{"formula": "BiCuMo2O8", "sg": "P1", "xc": "r2SCAN", "Raman shift of the strongest line [cm^-1]": 772, "% of total integrated Raman intensity in the dominant peak": 22, "absolute Raman efficiency of the dominant peak [×10⁻⁹ per cm per sr]": 6700, "differential Raman cross section per unit volume summed over all lines [×10⁻⁹ per cm per sr]": 30000, "average electronic contribution to the dielectric constant": 7.38}
{"formula": "CaHfS3", "sg": "Pnma", "case": "interstitial Hf", "xc": "r2SCAN with HSE06 band edges", "remark": "further charges may be stable", "(4+/3+) level relative to the valence band maximum [eV]": 1.57, "(4+/3+) level's depth below the conduction band minimum [eV]": 0.77, "(2+/+) level relative to the valence band maximum [eV]": 2.13, "(2+/+) level's depth below the conduction band minimum [eV]": 0.21}
{"formula": "Ca4InGeN2", "sg": "Amm2", "xc": "r2SCAN", "In 5s electron count per atom (filled states)": 1.4, "centroid of the occupied In 5s PDOS (E_F = 0) [eV]": -5.26, "In 5p electron count per atom (filled states)": 2.3, "centroid of the occupied In 5p PDOS (E_F = 0) [eV]": -2.19, "Ge 4s electron count per atom (filled states)": 1.6, "centroid of the occupied Ge 4s PDOS (E_F = 0) [eV]": -8.05}
{"formula": "Ga5P3Te3", "sg": "Pmm2", "xc": "r2SCAN+rVV10", "enthalpy of formation [eV atom⁻¹]": -0.41}
{"formula": "NaBaAgSnTe3S", "sg": "P1", "xc": "TASK", "calculated band gap [eV]": 1.59}
{"formula": "C15H19AuClN3O", "sg": "P-1", "xc": "r2SCAN+rVV10", "C 2p electron count per atom (filled states)": 2.9, "occupied C 2p band center relative to the valence band maximum [eV]": -4.48, "O 2p electron count per atom (filled states)": 4.8, "occupied O 2p band center relative to the valence band maximum [eV]": -3.56, "Cl 3p electron count per atom (filled states)": 5.6, "occupied Cl 3p band center relative to the valence band maximum [eV]": -1.44}
{"formula": "BiRhRuO6", "sg": "P4_2nm", "xc": "HSE06", "calculated direct gap E_g^dir [eV]": 0.80}
{"formula": "Ba2CoSbO6", "sg": "I4/mmm", "xc": "r2SCAN+U", "d_NN(Co–O) [angstrom]": 1.88, "d_NN(Sb–O) [angstrom]": 1.98, "d_NN(Ba–O) [angstrom]": 2.85}